First-principles data

r2SCAN meta-GGA predicts that Cd6HgSeTe6 (R3m) has a unit-cell volume (hexagonal axes) of 1445 Å³ and a number of atoms in the cell of 42.
SevenNet-l3i5 (machine-learned potential) gives Al3CuCo3Ag (P4mm) (remark: doubtful: it relaxed to a cell whose proportions differ from the given one's by over 8%) a unit-cell volume of 107.5 Å³ and a number of formula units Z of 1.
r2SCAN meta-GGA gives ZnNiV (I4mm) a unit-cell volume of 74.04 Å³, a number of atoms in the cell of 6 and a volume per atom of 12.34 Å³.
GGA-PBEsol gives Ir2VYSb2 (Pmn21) a unit-cell volume (12 atoms) of 243.5 Å³.
vdW-DF-cx predicts that LuAlCl6 (C2) has a unit-cell volume of 408.1 Å³ and a number of formula units Z of 2.
GGA-PBEsol gives hexagonal HfB2 a unit-cell volume (3 atoms) of 29.19 Å³ and a volume per atom of 9.731 Å³.
r2SCAN meta-GGA predicts that Sn4AgCo2 (R-3m) has a unit-cell volume (hexagonal axes, Z = 3) of 410.3 Å³.
r²SCAN+D3(BJ) predicts that NbZr3Se8 (P-6m2) has a unit-cell volume of 291.2 Å³ and a number of atoms in the cell of 12.
r2SCAN meta-GGA gives delta1-MoN a unit-cell volume of 20.15 Å³ and a number of formula units Z of 1.
r²SCAN+rVV10 predicts that PHF4 (P212121) has a unit-cell volume of 284.2 Å³ and a number of atoms in the cell of 24.
r²SCAN+rVV10 gives C10H12F6FeN4O6S2 (P-1) a unit-cell volume (41 atoms) of 461.2 Å³.
PBE+D3(BJ) gives ZrSSe (P63mc) a unit-cell volume of 140.8 Å³, a number of formula units Z of 2 and a volume per atom of 23.46 Å³.
RPBE predicts that GePbCSn (P3m1) has a unit-cell volume of 104.1 Å³ and a number of formula units Z of 1.
GGA-PBEsol gives Zn2RuLi (Fm-3m) a unit-cell volume of 209.2 Å³ and a number of atoms in the cell of 16.
DFT-LDA predicts that AgLaMgGe2 (F222) has a unit-cell volume (Z = 4) of 405.2 Å³.
r2SCAN meta-GGA gives V2Mo2Al3 (R-3m) a unit-cell volume (hexagonal axes, 21 atoms) of 303.5 Å³.
r2SCAN meta-GGA gives RhNiMg2Ge2 (Ibam) a unit-cell volume (Z = 4) of 390.2 Å³.
MACE-MPA-0 (machine-learned potential) predicts that SnMo2V3 (Cmmm) has a unit-cell volume of 183.0 Å³ and a number of atoms in the cell of 12.
GGA-PBEsol gives MgZn2S2Se (P3m1) a unit-cell volume (Z = 1) of 128.4 Å³.
PET-OMat-S+D3(BJ) (machine-learned potential) gives Sc4Y3N7 (C2/m) a unit-cell volume (Z = 2) of 352.4 Å³ and a volume per atom of 12.59 Å³.
r²SCAN+rVV10 predicts that MoOBr4 (P1) has a unit-cell volume (Z = 1) of 155.2 Å³.
revPBE gives MgSiNi3 (Pm-3m) a unit-cell volume of 77.51 Å³, a number of atoms in the cell of 5 and a volume per atom of 15.50 Å³.
rev-vdW-DF2 gives Ni2TaS3 (P21/m) a unit-cell volume (12 atoms) of 204.3 Å³.
r²SCAN+U predicts that VFeK2O4 (I-4) has a unit-cell volume of 251.5 Å³ and a number of atoms in the cell of 16.
r²SCAN+rVV10 gives 1T-TiTe2 (P-3m1) a unit-cell volume of 81.79 Å³, a number of atoms in the cell of 3 and a volume per atom of 27.26 Å³.
r2SCAN meta-GGA gives Y2Pt3Cu14 (R3m) a unit-cell volume (hexagonal axes, Z = 3) of 798.6 Å³.
GGA-PBEsol predicts that VSi3C4 (P3m1) has a unit-cell volume (Z = 1) of 85.20 Å³.
GGA-PBEsol gives Ga3AsSb2 (Imm2) a unit-cell volume of 318.0 Å³ and a number of formula units Z of 2.
GGA-PBEsol predicts that Zr2La2O7 pyrochlore has a unit-cell volume of 1238 Å³ and a number of formula units Z of 8.
MEAM (force field) predicts that PdAl2 (P-62m) has a unit-cell volume of 126.4 Å³ and a number of atoms in the cell of 9.
r2SCAN meta-GGA gives BiEuBa2O6 (R-3) a unit-cell volume (hexagonal axes, Z = 3) of 488.1 Å³.
r2SCAN meta-GGA predicts that Hf6NbAl5 (Cmmm) has a unit-cell volume (24 atoms) of 452.9 Å³.